| Compound | Space group | Case | Functional | Thermoelectric power at 300 K and a carrier density of 1e+18 cm⁻³ [uV/K] | Thermoelectric power at 300 K and a carrier density of 1e+19 cm⁻³ [uV/K] | Thermoelectric power at 300 K and a carrier density of 1e+20 cm⁻³ [uV/K] |
|---|---|---|---|---|---|---|
| Cd<sub>3</sub>BeTe<sub>4</sub> | P-43m | n-type conduction | r2SCAN + SOC | -236 | -84 | -24 |